Calculated properties

With DFT (r2SCAN), we obtain for Ga₂HfW₅ [P4̄m2, No. 115] a lowest optical phonon at the zone centre (negative if imaginary) of 72.94 cm⁻¹. Calculations on Ga₃InP₃Sb [P3m1, No. 156] (ε_biax = +1.6% in the (112̄0) plane, all other strains zero) with PET-OMat-S (machine-learned potential) yield a lowest optical phonon at the zone centre (negative if imaginary) of 40.58 cm⁻¹. With MACE-MPA-0 (machine-learned potential), we obtain for MgHg2ZnTe4 [R3m] a lowest optical phonon at the zone centre (negative if imaginary) of 12.89 cm⁻¹. Calculations on NiCu4 [I4/m] (-2.4% biaxial strain in the (001) plane) with hybrid DFT (HSE06) yield a lowest optical phonon at the zone centre (negative if imaginary) of 162.9 cm⁻¹. With PET-OMat-S (machine-learned potential), we obtain for Ba3Sb2O8 [R-3m] (-2.4% biaxial strain in the (0001) plane) a lowest optical phonon at the zone centre (negative if imaginary) of -42.87 cm⁻¹. In the lab, AsGa (F-43m) shows a thermal conductivity of 46 W/(m K) (typical value) and a thermal conductivity of 0.45 W/(cm K) (n-type). With DFT (PBEsol), we obtain for AsGa [P4₂/mnm, No. 136] a lowest optical phonon at the zone centre (negative if imaginary) of 15.97 cm⁻¹, a mean lattice thermal conductivity at 300 K of 17.21 W/(m K), a lattice thermal conductivity across the c axis at 300 K of 14.90 W/(m K), a lattice thermal conductivity along the c axis at 300 K of 21.84 W/(m K) and a mean lattice thermal conductivity at 300 K with a single isotope of each element of 17.45 W/(m K). With r2SCAN+D3(BJ), we obtain for HfSnS3Se [Pm] a lowest optical phonon at the zone centre (negative if imaginary) of 47.07 cm⁻¹. With PET-MAD-S 1.6 (machine-learned potential), we obtain for MoN₂V₃ [P3m1, No. 156] a lowest optical phonon at the zone centre (negative if imaginary) of 51.06 cm⁻¹. Calculations on Al₂As₂BP [I4̄m2, No. 119] with PET-MAD-S 1.6 (machine-learned potential) yield a lowest optical phonon at the zone centre (negative if imaginary) of 123.0 cm⁻¹. Measurements on Ga0.5Al0.5As (alloy, F-43m) find a thermal conductivity of 11 W/(m K) (alloy). Calculations on CuAu-ordered Ga₀.₅Al₀.₅As with DFT (PBEsol) yield a lowest optical phonon at the zone centre (negative if imaginary) of 83.32 cm⁻¹, a mean lattice thermal conductivity at 300 K of 36.14 W/(m K), a lattice thermal conductivity across the c axis at 300 K of 38.10 W/(m K), a lattice thermal conductivity along the c axis at 300 K of 32.22 W/(m K) and a mean lattice thermal conductivity at 300 K with a single isotope of each element of 36.64 W/(m K). With PET-OMat-S (machine-learned potential), we obtain for Y2Ni3P4 [P-4m2] a lowest optical phonon at the zone centre (negative if imaginary) of 114.3 cm⁻¹. Calculations on CoSn₂ [I4/mcm, No. 140] ([100] axis strained uniaxially by +2.4%) with DFT (PBEsol) yield a lowest optical phonon at the zone centre (negative if imaginary) of 103.3 cm⁻¹. With r2SCAN+D3(BJ), we obtain for GaInS₂Se [Cmc2₁, No. 36] ([010] axis strained uniaxially by -1.5%) a lowest optical phonon at the zone centre (negative if imaginary) of 41.16 cm⁻¹. With DFT (r2SCAN), we obtain for GeHg₂Te₄ [I4̄, No. 82] (under +3.38% shear between [001] and [100]) a lowest optical phonon at the zone centre (negative if imaginary) of 32.11 cm⁻¹. Calculations on Pb₄SSe₂Te [P4/mmm, No. 123] (ε_biax = -0.5% in the (001) plane) with DFT (r2SCAN) yield a lowest optical phonon at the zone centre (negative if imaginary) of -64.23 cm⁻¹. Calculations on CuHfNi [I4mm, No. 107] with DFT (PBEsol) yield a lowest optical phonon at the zone centre (negative if imaginary) of 169.3 cm⁻¹. Calculations on K3AgO2 [Ibam] with DFT (PBEsol) yield a lowest optical phonon at the zone centre (negative if imaginary) of 55.27 cm⁻¹, a mean electronic relative permittivity of 3.687 and a long-wavelength refractive index (mean over directions) of 1.920. With r2SCAN+rVV10, we obtain for Se₄Sn₃Te₂ [P3̄m1, No. 164] a lowest optical phonon at the zone centre (negative if imaginary) of 17.03 cm⁻¹. Calculations on CsF₆SnTl [P312, No. 149] with DFT (PBEsol) yield a lowest optical phonon at the zone centre (negative if imaginary) of -27.70 cm⁻¹, a mean electronic relative permittivity of 2.198, a long-wavelength refractive index (mean over directions) of 1.482 and a birefringence (extraordinary less ordinary index) of -0.091. In experiments on unstrained MgSe (rock salt, Fm-3m), the electronic permittivity is 5.9 and the refractive index is 2.44 (at 589 nm). With DFT (PBEsol), we obtain for rock-salt MgSe ([001] axis strained uniaxially by +1.2%) a lowest optical phonon at the zone centre (negative if imaginary) of 166.0 cm⁻¹, a mean electronic relative permittivity of 6.640, a long-wavelength refractive index (mean over directions) of 2.577 and a birefringence (extraordinary less ordinary index) of 0.010. With MACE-MPA-0 (machine-learned potential), we obtain for Ca₂O₆PdZr [Fm3̄m, No. 225] a lowest optical phonon at the zone centre (negative if imaginary) of -217.2 cm⁻¹. With SevenNet-l3i5 (machine-learned potential), we obtain for AsGa₆P₂Sb₃ [P3m1, No. 156] a lowest optical phonon at the zone centre (negative if imaginary) of 29.45 cm⁻¹. With DFT (r2SCAN), we obtain for Pb4SnS3Se2 [Imm2] (-1% biaxial strain in the (100) plane) a lowest optical phonon at the zone centre (negative if imaginary) of -115.4 cm⁻¹. Calculations on LaAgCdAs2 [P3m1] with DFT (PBEsol) yield a lowest optical phonon at the zone centre (negative if imaginary) of 58.82 cm⁻¹, a mean lattice thermal conductivity at 300 K of 2.336 W/(m K), a lattice thermal conductivity across the c axis at 300 K of 2.864 W/(m K), a lattice thermal conductivity along the c axis at 300 K of 1.279 W/(m K) and a mean lattice thermal conductivity at 300 K with a single isotope of each element of 2.343 W/(m K). With DFT (r2SCAN), we obtain for Fr2Li3I2Br3 [C2/m] a lowest optical phonon at the zone centre (negative if imaginary) of -118.0 cm⁻¹, a mean electronic relative permittivity of 2.937 and a long-wavelength refractive index (mean over directions) of 1.714. Calculations on Se₈Sn₃Zn₅ [R3̄m, No. 166] with DFT (r2SCAN) yield a lowest optical phonon at the zone centre (negative if imaginary) of -48.36 cm⁻¹. With DFT (PBEsol), we obtain for Ag₅W [R32, No. 155] a lowest optical phonon at the zone centre (negative if imaginary) of 65.08 cm⁻¹. Calculations on Br₄I₂Rb₂Se [C2/m, No. 12] with DFT (PBEsol) yield a lowest optical phonon at the zone centre (negative if imaginary) of 19.73 cm⁻¹, a mean electronic relative permittivity of 5.527 and a long-wavelength refractive index (mean over directions) of 2.351. With DFT (PBEsol), we obtain for Fe₅Ga₄Mn [P4/mmm, No. 123] a lowest optical phonon at the zone centre (negative if imaginary) of 91.29 cm⁻¹. With PET-MAD-S 1.6 (machine-learned potential), we obtain for Al4GaN4As [Imm2] a lowest optical phonon at the zone centre (negative if imaginary) of 104.3 cm⁻¹. Calculations on KCdYF6 [P312] with PET-MAD-S 1.6 (machine-learned potential) yield a lowest optical phonon at the zone centre (negative if imaginary) of 48.78 cm⁻¹. With PET-OMAD-S+D3(BJ) (machine-learned potential), we obtain for ClScTe [Pmmn, No. 59] a lowest optical phonon at the zone centre (negative if imaginary) of 56.79 cm⁻¹.